Computed values

NSe2O in #2, at 0.5 GPa
functional: r2SCAN+D3(BJ)
longest distance from N to its first shell of neighbours: 1.817 Å
change in volume: -3.172 %